monoclinic Sr2InGaN in P21/m
functional: r²SCAN+rVV10
unscreened Drude plasma energy: 3.35 eV
minimum principal-axis bare plasma energy ħω_p,min: 0.78 eV
energy of the lowest-lying plasmon: 9.53 eV
solar absorptance αs (opaque): 57 %
fraction of daylight transmitted by a 10-nm-thick film: 43 %
hyperbolic window width: 0.95 eV

monoclinic PbCrTeO6 in C2
functional: r²SCAN
theoretical bandgap: 0.71 eV

Pd2PtAu6 in C2/m
functional: r²SCAN
mean Bader effective charge QB of Pd: 0.07 e
mean Bader effective charge QB of Pt: -0.08 e
mean Bader effective charge QB of Au: -0.01 e

tetragonal neodymium diselenide in P4/nmm
functional: r²SCAN
unscreened Drude plasma energy: 5.14 eV
minimum principal-axis bare plasma energy ħω_p,min: 0.27 eV
energy of the lowest-lying plasmon: 8.64 eV
solar absorptance αs (opaque): 50 %
hyperbolic window width: 1.67 eV